First-principles data

* (310) Zn2MnPd2O8 surface (space group No. 12), O termination above O: r2SCAN energy of occupied surface states above the valence band maximum 0.67 eV, lowest empty surface level below the bottom of the conduction band 0.16 eV, mean in-plane tensile surface stress 0.2 N/m
* (100) LaMoO4 surface (space group No. 63), a half-occupied layer of LaMoO4 termination above LaMoO4: r2SCAN+U energy of occupied surface states above the valence band maximum 0.48 eV, mean in-plane tensile surface stress 1.4 N/m
* wollastonite (CaSiO3) (space group No. 2), (001) face, O termination above Ca and SiO: r2SCAN energy of occupied surface states above the valence band maximum 0.43 eV, lowest empty surface level below the bottom of the conduction band 0.26 eV, mean in-plane tensile surface stress 0.5 N/m
* (110) β-WO3 surface (space group No. 60), WO0.5 (out of WO) termination above 0.5 O (out of WO) and 2 O: r2SCAN energy of occupied surface states above the valence band maximum 0.21 eV, mean in-plane tensile surface stress 2.6 N/m
* (310) MgCd2O3 surface (space group No. 36), O termination above MgCd2O2: r2SCAN energy of occupied surface states above the valence band maximum 0.31 eV, mean in-plane tensile surface stress -1.2 N/m
* (100) BaNi(SO4)2 surface (space group No. 12), O termination above O: r2SCAN+U energy of occupied surface states above the valence band maximum 0.30 eV, lowest empty surface level below the bottom of the conduction band 0.65 eV, mean in-plane tensile surface stress 0.8 N/m
* (001) CaHfSi2O7 surface (space group No. 5), a half-occupied layer of O termination above Si: r2SCAN energy of occupied surface states above the valence band maximum 3.38 eV, lowest empty surface level below the bottom of the conduction band 0.30 eV, mean in-plane tensile surface stress -1.0 N/m
* (101) Er(SeO3)Cl surface (space group No. 62), O (out of SeO) termination above Se (out of SeO) and Cl: r2SCAN (remark: 4f levels left out) energy of occupied surface states above the valence band maximum 0.76 eV, mean in-plane tensile surface stress 0.8 N/m
* (120) LaYO3 surface (space group No. 74), O termination above LaYO: r2SCAN energy of occupied surface states above the valence band maximum 0.29 eV, lowest empty surface level below the bottom of the conduction band 0.66 eV, mean in-plane tensile surface stress -0.5 N/m
* (105) Ca3Fe2O5Cl2 surface (space group No. 139), a half-occupied layer of Ca termination above O: r2SCAN+U+rVV10 energy of occupied surface states above the valence band maximum 0.39 eV, lowest empty surface level below the bottom of the conduction band 0.43 eV, mean in-plane tensile surface stress 1.5 N/m
* (001) orthorhombic Y2TiO5 surface, O termination above Y: r2SCAN energy of occupied surface states above the valence band maximum 0.81 eV, lowest empty surface level below the bottom of the conduction band 0.18 eV, mean in-plane tensile surface stress 2.0 N/m
* (110) Sr4SnSe5 surface (space group No. 79), a half-occupied layer of SnSe termination above SrSe: r2SCAN+rVV10 energy of occupied surface states above the valence band maximum 0.13 eV, mean in-plane tensile surface stress 0.3 N/m
* (31-1) Ni2Mn3O8 surface (space group No. 12), O termination above MnO2: r2SCAN+U energy of occupied surface states above the valence band maximum 0.34 eV, lowest empty surface level below the bottom of the conduction band 0.29 eV, mean in-plane tensile surface stress 0.7 N/m
* (10-1) Mg3Hf2ZrN6 surface (space group No. 12), Mg3Hf2ZrN6 termination above Mg3Hf2ZrN6: r2SCAN energy of occupied surface states above the valence band maximum 0.12 eV, mean in-plane tensile surface stress 3.2 N/m
* SrNi(CN)4·5H2O (space group C2/m), (010) surface, ending in 2 H over 2 H and 2 N: r2SCAN+rVV10 energy of occupied surface states above the valence band maximum 0.28 eV, mean in-plane tensile surface stress 0.7 N/m